First-principles data

| crystal | symmetry | theory | absorption cross section per unit volume of a small sphere in water from 400 to 700 nm [μm²/μm³] | absorption cross section per unit volume of a small sphere in water from 700 to 1350 nm [μm²/μm³] |
|---|---|---|---|---|
| V2WPd | Cmmm | DFT-r2SCAN | 11 | 3.9 |
| monoclinic PdS$_2$Sc$_6$Se$_3$ | C2/m | DFT-r2SCAN | 30 | 9.5 |
| orthorhombic CuLa$_2$Mg$_4$Ni | Amm2 | DFT-r2SCAN | 19 | 4.7 |
| orthorhombic AlLuSi | Cmcm | DFT-r2SCAN | 11 | 4.2 |
| Ag4Au8Si | Pmm2 | DFT-r2SCAN | 31 | 2.1 |
| tetragonal Ir$_5$Mg$_3$Si$_2$ | P4/mbm | DFT-r2SCAN | 20 | 6.1 |
| rhombohedral AsTe$_3$ | R$\bar{3}$m | r2SCAN+rVV10 | 2.9 | 0.36 |
| orthorhombic BaCuSi$_3$Y | Fmmm | DFT-r2SCAN | 13 | 5.1 |